According to DFT-r2SCAN, barium perchlorate (space group Fddd) has a Ba 5p PDOS per atom integrated over occupied states of 6.0, a Ba 5p-band center vs. VBM (occupied states) of -10.27 eV, a Cl 3p PDOS per atom integrated over occupied states of 1.4, a Cl 3p-band center vs. VBM (occupied states) of -7.26 eV, an O 2p PDOS per atom integrated over occupied states of 4.7 and an O 2p-band center vs. VBM (occupied states) of -2.77 eV.
At the DFT-r2SCAN level, La8Rh3Pt2 (space group C2/m) shows a Pt 5d PDOS per atom integrated over occupied states of 8.9 and a mean energy of the filled platinum 5d states measured from the Fermi level of -3.50 eV.
At the r2SCAN+rVV10 level, PbSnGeBr6 (space group P4_2nm) shows a Ge 4s PDOS per atom integrated over occupied states of 1.9, a Ge 4s-band center vs. VBM (occupied states) of -6.72 eV, a Ge 4p PDOS per atom integrated over occupied states of 1.6, a Br 4p PDOS per atom integrated over occupied states of 5.3 and a Br 4p-band center vs. VBM (occupied states) of -2.62 eV.
At the DFT-r2SCAN level, Ti3NbRu4 (space group Pmmm) shows a Ti 3d PDOS per atom integrated over occupied states of 2.7, a mean energy of the filled titanium 3d states measured from the Fermi level of -3.00 eV, a Nb 4d PDOS per atom integrated over occupied states of 4.1, a mean energy of the filled niobium 4d states measured from the Fermi level of -3.72 eV, a Ru 4d PDOS per atom integrated over occupied states of 7.3 and a mean energy of the filled ruthenium 4d states measured from the Fermi level of -3.42 eV.
According to DFT-r2SCAN, Mg3VIr4 (space group P4/mmm) has a V 3d PDOS per atom integrated over occupied states of 3.8, a mean energy of the filled vanadium 3d states measured from the Fermi level of -2.85 eV, an Ir 5d PDOS per atom integrated over occupied states of 8.3 and a mean energy of the filled iridium 5d states measured from the Fermi level of -2.73 eV.
At the DFT-r2SCAN level, LiRhGeO4 (space group Imma) shows an O 2p PDOS per atom integrated over occupied states of 5.0 and an O 2p-band center vs. VBM (occupied states) of -4.24 eV.
According to DFT-r2SCAN, Ti5Co6Ga (space group Immm) has a Ga 4p PDOS per atom integrated over occupied states of 2.9 and a mean energy of the filled gallium 4p states measured from the Fermi level of -3.56 eV.
At the r2SCAN+rVV10 level, C6O3N6 (space group P63/m) shows a C 2p PDOS per atom integrated over occupied states of 2.4, a C 2p-band center vs. VBM (occupied states) of -5.63 eV, an O 2p PDOS per atom integrated over occupied states of 4.6, an O 2p-band center vs. VBM (occupied states) of -2.73 eV, a N 2p PDOS per atom integrated over occupied states of 2.8 and a N 2p-band center vs. VBM (occupied states) of -6.43 eV.